First-principles data

Crystal  Space group  Theory  Cell volume [Å³]  Number of atoms in the cell  Volume per atom [Å³]
tetragonal SrPr₂Sc₂O₇  I4/mmm, tetragonal  MACE-MPA-0 (machine-learned potential)  343.9  24  14.33